{"formula": "stannite CdCu2GeS4", "xc": "r2SCAN meta-GGA", "Fröhlich binding energy for holes [meV]": 19, "electron Fröhlich polaron binding energy [meV]": 8}